Calculations on a (001)-oriented Ca2SmNi2 surface [C2/m] with RPBE yield a nitrogen adsorption energy calculated with the RPBE functional of -0.90 eV.
With RPBE, we obtain for a (100)-oriented Ru4SiP surface [Pmc21] a nitrogen adsorption energy calculated with the RPBE functional of -0.51 eV, an oxygen adsorption energy calculated with the RPBE functional of -0.03 eV and a DFT-RPBE ΔΔE_ads(N − O) of -0.48 eV.
Calculations on the (0001) surface of Li3Sr3Zn2P2 [R3m] with RPBE yield a nitrogen adsorption energy calculated with the RPBE functional of -0.50 eV.
Calculations on a (130)-oriented Nb3GeN surface [Cmcm] with RPBE yield a nitrogen adsorption energy calculated with the RPBE functional of -1.04 eV.
Calculations on the (001) surface of Mn3Fe6Ga3Ge2 [Pmmm] with RPBE yield a nitrogen adsorption energy calculated with the RPBE functional of -0.41 eV, an oxygen adsorption energy calculated with the RPBE functional of 0.01 eV and a DFT-RPBE ΔΔE_ads(N − O) of -0.42 eV.
With RPBE, we obtain for a (010)-oriented CaCuAl2 surface [Cmcm] a nitrogen adsorption energy calculated with the RPBE functional of -0.59 eV.